DFT results

We ran PET-OMat, harmonic, on a structure that the potential relaxed and DFT didn't on Rh13La8C6 in P1, no. 1 and found that its first phononic band gap edge ratio from a machine-learned interatomic potential (upper/lower, 1 when there is no gap) is 1.12, its MLIP zero-point energy E_ZPE is 39.3 meV per atom and its MLIP vibrational entropy S_vib at 298 K is 964 J/(mol K). We ran PET-OMat, harmonic, on a structure that the potential relaxed and DFT didn't on CrIn2O3 in P-3, no. 147 and found that its first phononic band gap edge ratio from a machine-learned interatomic potential (upper/lower, 1 when there is no gap) is 1.03, its MLIP zero-point energy E_ZPE is 56.4 meV per atom and its MLIP vibrational entropy S_vib at 298 K is 150.0 J/(mol K). When AlC3N5 in Pnma, no. 62 is calculated with PET-MAD, harmonic, on a structure that the potential relaxed and DFT didn't, the first phononic band gap edge ratio from a machine-learned interatomic potential (upper/lower, 1 when there is no gap) is 1.02, the MLIP zero-point energy E_ZPE is 140.2 meV per atom and the MLIP vibrational entropy S_vib at 298 K is 84.6 J/(mol K). When Zn3PtSr3 in Imm2, no. 44 is calculated with a learned potential, harmonic, on a structure that the potential relaxed and DFT didn't, the first phononic band gap edge ratio from a machine-learned interatomic potential (upper/lower, 1 when there is no gap) is 1.17, the MLIP zero-point energy E_ZPE is 18.9 meV per atom and the MLIP vibrational entropy S_vib at 298 K is 315.0 J/(mol K). We ran PET-MAD, harmonic, on a structure that the potential relaxed and DFT didn't on MoYSbO7 in P2/c, no. 13 and found that its first phononic band gap edge ratio from a machine-learned interatomic potential (upper/lower, 1 when there is no gap) is 1.17, its MLIP zero-point energy E_ZPE is 70.3 meV per atom and its MLIP vibrational entropy S_vib at 298 K is 204 J/(mol K). We ran PET-MAD, harmonic, on a structure that the potential relaxed and DFT didn't on WTaNaN4 in Pnma, no. 62 and found that its first phononic band gap edge ratio from a machine-learned interatomic potential (upper/lower, 1 when there is no gap) is 1.06, its MLIP zero-point energy E_ZPE is 71.4 meV per atom and its MLIP vibrational entropy S_vib at 298 K is 139.3 J/(mol K). When pseudobrookite-type TiSc2O5 is calculated with a learned potential, harmonic, on a structure that the potential relaxed and DFT didn't, the first phononic band gap edge ratio from a machine-learned interatomic potential (upper/lower, 1 when there is no gap) is 1, the MLIP zero-point energy E_ZPE is 73.8 meV per atom and the MLIP vibrational entropy S_vib at 298 K is 126.4 J/(mol K). We ran a learned potential, harmonic, on a structure that the potential relaxed and DFT didn't on GaInTeS2 in Cmc21, no. 36 and found that its first phononic band gap edge ratio from a machine-learned interatomic potential (upper/lower, 1 when there is no gap) is 1.09, its MLIP zero-point energy E_ZPE is 32.9 meV per atom and its MLIP vibrational entropy S_vib at 298 K is 173.5 J/(mol K). When Gd2RuO5 in C2/m is calculated with PET-OMat, harmonic, on a structure that the potential relaxed and DFT didn't, the first phononic band gap edge ratio from a machine-learned interatomic potential (upper/lower, 1 when there is no gap) is 1, the MLIP zero-point energy E_ZPE is 56.7 meV per atom and the MLIP vibrational entropy S_vib at 298 K is 176.0 J/(mol K). We ran a learned potential, harmonic, on a structure that the potential relaxed and DFT didn't on La4Ni2ZrTiO12 in P21/m and found that its first phononic band gap edge ratio from a machine-learned interatomic potential (upper/lower, 1 when there is no gap) is 1, its MLIP zero-point energy E_ZPE is 59.0 meV per atom and its MLIP vibrational entropy S_vib at 298 K is 428 J/(mol K). We ran PET-MAD, harmonic, on a structure that the potential relaxed and DFT didn't on Cu4MoO5 in Cm and found that its first phononic band gap edge ratio from a machine-learned interatomic potential (upper/lower, 1 when there is no gap) is 1.26, its MLIP zero-point energy E_ZPE is 60.6 meV per atom and its MLIP vibrational entropy S_vib at 298 K is 261 J/(mol K). We ran PET-MAD, harmonic, on a structure that the potential relaxed and DFT didn't on Cu3CdSbS5 in P-4 and found that its first phononic band gap edge ratio from a machine-learned interatomic potential (upper/lower, 1 when there is no gap) is 1.3, its MLIP zero-point energy E_ZPE is 33.9 meV per atom and its MLIP vibrational entropy S_vib at 298 K is 339 J/(mol K). Experimentally, Al2Fe3Si3O12 (Ia-3d) has a standard entropy of 339.7 J/(mol K) (almandine, 298 K, specific heat). When almandine (Al2Fe3Si3O12) (element: Fe) is calculated with a learned potential, harmonic, on a structure that the potential relaxed and DFT didn't, the first phononic band gap edge ratio from a machine-learned interatomic potential (upper/lower, 1 when there is no gap) is 1.24, the MLIP zero-point energy E_ZPE is 87.5 meV per atom, the MLIP vibrational entropy S_vib at 298 K is 294 J/(mol K), the centroid of the Fe partial VDOS from a machine-learned force field (MLFF) is 166 1/cm and the √⟨u²⟩ per Cartesian direction for Fe at T = 298 K (machine-learned force field) is 0.087 Å. We ran a learned potential, harmonic, on a structure that the potential relaxed and DFT didn't on InZnHgAgSeS3 in P1, no. 1 and found that its first phononic band gap edge ratio from a machine-learned interatomic potential (upper/lower, 1 when there is no gap) is 1.06, its MLIP zero-point energy E_ZPE is 31.7 meV per atom and its MLIP vibrational entropy S_vib at 298 K is 302.4 J/(mol K). We ran PET-MAD, harmonic, on a structure that the potential relaxed and DFT didn't on Mo2YN5 in Pmmn, no. 59 and found that its first phononic band gap edge ratio from a machine-learned interatomic potential (upper/lower, 1 when there is no gap) is 1.02, its MLIP zero-point energy E_ZPE is 74.2 meV per atom and its MLIP vibrational entropy S_vib at 298 K is 148.0 J/(mol K). We ran PET-MAD, harmonic, on a structure that the potential relaxed and DFT didn't on InCuBi2O6 in C2/m, no. 12 and found that its first phononic band gap edge ratio from a machine-learned interatomic potential (upper/lower, 1 when there is no gap) is 1.14, its MLIP zero-point energy E_ZPE is 49.5 meV per atom and its MLIP vibrational entropy S_vib at 298 K is 266 J/(mol K). We ran PET-MAD, harmonic, on a structure that the potential relaxed and DFT didn't on Ga2PdSe4 in Pnnm, no. 58 and found that its first phononic band gap edge ratio from a machine-learned interatomic potential (upper/lower, 1 when there is no gap) is 1.12, its MLIP zero-point energy E_ZPE is 28.4 meV per atom and its MLIP vibrational entropy S_vib at 298 K is 258.3 J/(mol K). When PtAg4Se3 in P-3, no. 147 is calculated with PET-MAD, harmonic, on a structure that the potential relaxed and DFT didn't, the first phononic band gap edge ratio from a machine-learned interatomic potential (upper/lower, 1 when there is no gap) is 1, the MLIP zero-point energy E_ZPE is 22.6 meV per atom and the MLIP vibrational entropy S_vib at 298 K is 335.2 J/(mol K). When NbLaO3 in Pma2, no. 28 is calculated with PET-MAD, harmonic, on a structure that the potential relaxed and DFT didn't, the first phononic band gap edge ratio from a machine-learned interatomic potential (upper/lower, 1 when there is no gap) is 1.01, the MLIP zero-point energy E_ZPE is 59.7 meV per atom and the MLIP vibrational entropy S_vib at 298 K is 102.0 J/(mol K). We ran a learned potential, harmonic, on a structure that the potential relaxed and DFT didn't on SnZn4Mg7O12 in P3m1, no. 156 and found that its first phononic band gap edge ratio from a machine-learned interatomic potential (upper/lower, 1 when there is no gap) is 1, its MLIP zero-point energy E_ZPE is 59.4 meV per atom and its MLIP vibrational entropy S_vib at 298 K is 466 J/(mol K). We ran PET-MAD, harmonic, on a structure that the potential relaxed and DFT didn't on PtZn3O5 in Pbam, no. 55 and found that its first phononic band gap edge ratio from a machine-learned interatomic potential (upper/lower, 1 when there is no gap) is 1, its MLIP zero-point energy E_ZPE is 63.7 meV per atom and its MLIP vibrational entropy S_vib at 298 K is 183.6 J/(mol K). We ran PET-OMat, harmonic, on a structure that the potential relaxed and DFT didn't on Sn2MgY3 in Immm, no. 71 and found that its first phononic band gap edge ratio from a machine-learned interatomic potential (upper/lower, 1 when there is no gap) is 1.1, its MLIP zero-point energy E_ZPE is 23.6 meV per atom and its MLIP vibrational entropy S_vib at 298 K is 236.4 J/(mol K). We ran PET-MAD, harmonic, on a structure that the potential relaxed and DFT didn't on AuZn2SbO6 in P2/m, no. 10 and found that its first phononic band gap edge ratio from a machine-learned interatomic potential (upper/lower, 1 when there is no gap) is 1, its MLIP zero-point energy E_ZPE is 65.2 meV per atom and its MLIP vibrational entropy S_vib at 298 K is 210 J/(mol K). We ran PET-MAD, harmonic, on a structure that the potential relaxed and DFT didn't on TaSnO4 in C2/c, no. 15 and found that its first phononic band gap edge ratio from a machine-learned interatomic potential (upper/lower, 1 when there is no gap) is 1.04, its MLIP zero-point energy E_ZPE is 64.3 meV per atom and its MLIP vibrational entropy S_vib at 298 K is 126.0 J/(mol K).